Calculated properties

HSE run on trigonal thallium nitrite (101̄0) surface [P3₁21], slab thickness = 15.9 Å (remark: doubtful: the cells may differ in a second way, such as a distortion that only some of them made, so their differences needn't come from the stated change) finished: distance between the film's outermost nuclei = 16.10 Å
HSE run on tetragonal Ba₈Sb₄H₂O (001) surface [I4/mmm], top layer Ba, then Sb, from the bulk band edges finished: surface electron affinity = 2.49 eV